Calculated properties

AgPdSc2 [No. 225]
functional: r²SCAN
volume: 18.8 Å³ per atom

Sc2K3SbTe6 [No. 12]
functional: r2SCAN+rVV10
electron mass (at 9° from the normal to the ab plane): 1.8 m_e
electron mass (at 9° from a): 2.9 m_e
electron mass (along b): 5.4 m_e

Ir7Y4Ge6 [No. 229]
functional: r²SCAN
bulk modulus: 171 GPa

Al4Sr9Ba3O16F4 [No. 89]
functional: r²SCAN
highest mode slope: 6.2 cm-1/GPa
highest mode Gruneisen parameter: 0.77
least Gruneisen parameter of modes from 50 cm-1: 0.2
bulk modulus: 99 GPa

Ti2SbTe2 [No. 166]
functional: r2SCAN+rVV10
field gradient Vzz (Ti): -1.29 ×10²¹ V/m²
field gradient's asymmetry (Ti): 0.00
quadrupole coupling size (Ti): 7.69 MHz
highest NQR line (Ti): 1.65 MHz
field gradient Vzz (Sb): -5.41 ×10²¹ V/m²
field gradient's asymmetry (Sb): 0.00

Sn2NaSe3 [No. 71]
functional: r2SCAN+rVV10
net magnetic moment: 0.00 μB per atom

Ag2NaRb3As2 [No. 6]
functional: r2SCAN+rVV10
energy above hull: 32 meV/atom
cohesive energy: 2.44 eV/atom
density: 4.42 g/cm³

CuLaP2 [No. 42]
functional: r²SCAN
field gradient Vzz (La): 1.81 ×10²¹ V/m²
field gradient's asymmetry (La): 0.48
quadrupole coupling size (La): 9.01 MHz
highest NQR line (La): 1.88 MHz
field gradient Vzz (Cu): 0.68 ×10²¹ V/m²
field gradient's asymmetry (Cu): 0.21

Cd4MgSe5 [No. 160]
functional: GGA-PBEsol
elastic constant C13: 35.98 GPa
elastic constant C33: 79.84 GPa
elastic constant C44: 13.25 GPa
Poisson's ratio (Hill average): 0.364
longitudinal speed of sound in a polycrystal: 3.704 km/s
transverse speed of sound in a polycrystal: 1.715 km/s

Mo6Nb2Ti [No. 2], (0 1 0) face, film 13.3 angstroms in thickness
functional: GGA-PBEsol
work function: 4.55 eV

RuCaO4 [No. 88], +0.5% (001) biaxial strain
functional: r2SCAN0
calculated smallest direct gap: 3.422 eV
largest spin moment on one atom: 1.189 μB

Sr6SbP3 [No. 11]
functional: r2SCAN with spin–orbit coupling
remark: The undoped crystal's own electrons and holes change the coefficient by 10 μV/K or more up to 10¹⁸ per cm³ at 900 K, and the second set's often at heavier doping and lower temperature too. Those values hang on the gap, and on giving electrons and holes the same relaxation time. r2SCAN usually makes a gap too narrow. HSE06 gives these bands a gap of 1.28 eV
undoped Seebeck coefficient (600 K): 346 μV/K
undoped Seebeck coefficient (900 K): 308 μV/K